Simulation summary

TaS2 (P63mc) by DFT-r2SCAN -> width of the transparency window above the lowest plasmon 0.79 eV, hyperbolic window width ΔE 0.71 eV, chroma in the L*a*b* color space 8, L* 55, red–green coordinate a* 3, CIELAB b* -8
NaCa3Nb4O12 (Pm) by DFT-r2SCAN -> width of the transparency window above the lowest plasmon 2.59 eV, hyperbolic window width ΔE 0.00 eV, chroma in the L*a*b* color space 44, L* 24, red–green coordinate a* 43, CIELAB b* -8
BaSc4O6 (Cmcm) by DFT-r2SCAN -> width of the transparency window above the lowest plasmon 2.99 eV, hyperbolic window width ΔE 0.22 eV, chroma in the L*a*b* color space 36, L* 44, red–green coordinate a* 18, CIELAB b* 32